| compound | symmetry | functional | mean distance from Te to its 3 nearest neighbours [Å] | mean distance from Se to its 3 nearest neighbours [Å] |
|---|---|---|---|---|
| Bi2S2Sb2SeTe3 | Cm | rev-vdW-DF2 | 3.123 | 2.863 |